[r2SCAN+U] MgFeO2 (Amm2): magnetic moment per formula unit = 0.00 μB
[r²SCAN] NbSc2N3 (I4/mmm): magnetic moment per formula unit = 0.00 μB
[r²SCAN] BaZnW2Te6 (P-1): magnetic moment per formula unit = 0.00 μB
[r2SCAN+SOC] Pd2Co (I4/mmm): magnetic moment per formula unit = 2.70 μB